rutile GeO$_{2}$, +4.5% [001]/[110] shear strain by rigid-ion Morse (force field) -> lowest q = 0 optical phonon frequency ν$_{opt}$ (minus sign if imaginary) 206.2 cm⁻¹
Y$_{3}$SbP$_{2}$ in P$\bar{3}$m1, no. 164 by DFT-r2SCAN -> average Bader volume of Y 15.6 Å^3, average Bader volume of Sb 39.3 Å^3, average Bader volume of P 31.9 Å^3
TaCoAl$_{2}$ in P4/mmm, no. 123 by DFT-r2SCAN -> closest Co–Al contact distance 2.44 Å, smallest tantalum–tantalum separation d$_{min}$ 2.86 Å
BaZnMo2O8 in P-3m1, (10-12) surface, ending in half a plane of O over half a plane of O and MoO2 by DFT-r2SCAN -> energy of filled surface states above the top of the valence band 0.40 eV, energy of the lowest unoccupied surface state below the CBM 0.21 eV, average surface stress (f$_{xx}$ + f$_{yy}$)/2 (positive in tension) 1.0 N/m
BaSrAu in I4mm, no. 107 by r2SCAN+rVV10 -> ΔH$_{f}$ -0.52 eV/atom
C$_{3}$H$_{9}$Cl$_{3}$GaOP in Cc, no. 9 by r2SCAN+rVV10 -> elastic stiffness constant C$_{11}$ 19.7 GPa, elastic stiffness constant C$_{12}$ 4.0 GPa, elastic stiffness constant C$_{13}$ 10.8 GPa, elastic stiffness constant C$_{22}$ 16.5 GPa, elastic stiffness constant C$_{23}$ 6.5 GPa, elastic stiffness constant C$_{33}$ 14.6 GPa
Ba2ZrSe2S2 in I4/mmm by r2SCAN+rVV10 -> ΔH$_{f}$ -2.21 eV/atom
LiTlY2Cl8 in P2/m by r2SCAN+rVV10 -> hole effective mass along [010] 0.68 m₀, m$_{h}$* at 8° from [10$\bar{1}$] 1.9 m₀, m$_{h}$* at 10° from [101] 5.0 m₀
La$_{2}$AgC$_{2}$ in C2/c, no. 15 by DFT-r2SCAN -> imaginary part of the interband dielectric function at 0.5 eV 25, imaginary part of the interband dielectric function at 0.75 eV 25, imaginary part of the interband dielectric function at 1 eV 24, imaginary part of the interband dielectric function at 1.25 eV 16, imaginary part of the interband dielectric function at 1.5 eV 16, imaginary part of the interband dielectric function at 2 eV 13
NaHg$_{2}$O$_{2}$Cl in P6$_{2}$22, no. 180 by DFT-r2SCAN -> electron effective mass 0.60 m₀
PNF$_{2}$ in Cmc2$_{1}$, no. 36, point defect $\mathrm{Cu_{i}}$ by r2SCAN+rVV10 with HSE06 band edges -> (+/−) CTL above the VBM 3.78 eV, (+/−) CTL below the CBM 3.88 eV
P2$_{1}$3 RuSi(110)/F$\bar{4}$3m ZnSe(110) interface by r2SCAN+rVV10 with HSE06 band edges -> valence band discontinuity ΔE$_{v}$ (positive if higher in RuSi) 1.04 eV, conduction band discontinuity ΔE$_{c}$ (positive if higher in RuSi) -0.60 eV
WGe2 on AlAs(001) by DFT-r2SCAN -> interfacial energy per unit area (γ$_{int}$) 1.46 J m-2
SnAsSe$_{3}$ in P6$_{3}$mc, no. 186 by r2SCAN+rVV10 -> bulk modulus B$_{0}$ 41 GPa
Ag2TeS in Cmc21, holes by HSE06 with spin–orbit coupling -> Seebeck coefficient S at T = 300 K and doping concentration 1e+18 cm⁻³ -29 uV/K, Seebeck coefficient S at T = 300 K and doping concentration 1e+19 cm⁻³ -22 uV/K, Seebeck coefficient S at T = 300 K and doping concentration 1e+20 cm⁻³ 37 uV/K, Seebeck coefficient S at T = 300 K and doping concentration 1e+21 cm⁻³ 16 uV/K
θ-Al$_{2}$O$_{3}$, O 1s level, reference: IrO2, in space group 136 by DFT-r2SCAN -> binding energy with respect to the top of the valence band 529.19 eV, binding energy shift ΔE$_{B}$ -0.81 eV, core-level shift excluding final-state screening -3.65 eV, final-state contribution to the core-level shift 2.85 eV
Ag$_{2}$O$_{3}$ in Fdd2, no. 43, biaxially strained by +2% in the (100) plane, cell otherwise fixed by DFT-HSE06 -> theoretical minimum direct energy gap 1.823 eV
Hf$_{3}$TaRh$_{4}$ in Cm, no. 8 by DFT-PBEsol -> ΔH$_{f}$ -0.72 eV/atom
amorphous La2O3, interstitial Ti, mean over sites by DFT-HSE06 (remark: this method failed its lab check; a learned potential made the glass) -> (2+/0) CTL above the VBM 4.08 eV, (2+/0) CTL below the CBM 0.70 eV
BaSm$_{2}$Sc$_{2}$O$_{7}$ in P4$_{2}$/mnm, no. 136 by DFT-r2SCAN -> bulk modulus B$_{0}$ 149 GPa
CoSc2IrO8 in Cmmm, at 300 K by r2SCAN+U -> κ$_{lat}$ (a axis) 10 W/m-K, phonon thermal conductivity along b 8.5 W/m-K, c-axis phonon thermal conductivity k$_{ph}$ 9.1 W/m-K
Ce$_{2}$CdN$_{2}$Te$_{2}$ in P4$_{2}$/nmc, no. 137 by DFT-r2SCAN -> hole effective mass in the ab plane 0.45 m₀, m*$_{h}$,∥c 1.6 m₀
WC contact to Ge(110) by DFT-r2SCAN -> interfacial energy per unit area (γ$_{int}$) 2.57 J m-2
wurtzite CdSe in P6$_{3}$mc, no. 186, +3.38% [1$\bar{1}$00]/[0001] shear strain by DFT-r2SCAN -> lowest q = 0 optical phonon frequency ν$_{opt}$ (minus sign if imaginary) 33.96 cm⁻¹, lattice thermal conductivity κ$_{⊥}$ (normal to c) at 300 K 7.215 W/m-K, κ$_{ph}$ ∥ c at 300 K 7.407 W/m-K; vs experiment: unstrained CdSe (hexagonal, point group 6mm, P63mc): thermal conductivity = 6.2 W/(m K) (single crystal, in the basal plane, 293 K), thermal conductivity = 6.9 W/(m K) (single crystal, along c, 293 K)
K$_{4}$Mo$_{2}$O$_{6}$S$_{2}$·3H$_{2}$O in C2/c, no. 15, (10$\bar{1}$) surface, top layer K, then S, from the bulk band edges by DFT-HSE06 -> E$_{vac}$ − E$_{CBM}$ 1.85 eV
TiMo$_{3}$N$_{4}$ in P$\bar{6}$m2, no. 187 by DFT-r2SCAN -> net magnetic moment μ 0.00 μB/atom
Sr$_{3}$Cu$_{2}$Ge$_{4}$ in C2/m, no. 12 by DFT-r2SCAN -> average QTAIM charge of Sr 1.39 e, average QTAIM charge of Cu -0.43 e, average QTAIM charge of Ge -0.83 e
ZrNbAl$_{6}$ in Fm$\bar{3}$m, no. 225, spin-orbit: if heavy by r2SCAN with the coupling to phonons -> r2SCAN electronic specific heat coefficient γ, including any spin-orbit correction 15.07 mJ/(mol K²)
Ti$_{3}$CoPd$_{2}$ in P4/mmm, no. 123, neutral point defect $\mathrm{V_{Pd}}$, simulation box of 24 atoms by DFT-PBEsol (remark: doubtful) -> net μ$_{spin}$ per cell 2.183 μ_B
MgAl3 in Pm-3m, spin-orbit: if heavy by r2SCAN with the coupling to phonons -> r2SCAN electronic specific heat coefficient γ, including any spin-orbit correction 4.48 mJ/(mol K²)
BaSr$_{2}$In$_{6}$O$_{12}$ in P$\bar{6}$, no. 174 by DFT-r2SCAN -> Pugh ratio (K/G) 2.21, speed of sound (longitudinal) 5.75 km s⁻¹, transverse acoustic velocity 3.06 km s⁻¹, average acoustic velocity 3.42 km s⁻¹, Θ$_{D}$ 426 K, minimum lattice thermal conductivity 1.2 W/m-K
MgO in Fm$\bar{3}$m, no. 225, $\mathrm{F_{O}}$-$\mathrm{N_{O}}$ pair by DFT-HSE06 (remark: F_O–N_O(+4) may not be converged) -> (4+/2+) CTL above the VBM 0.08 eV, (4+/2+) CTL below the CBM 6.46 eV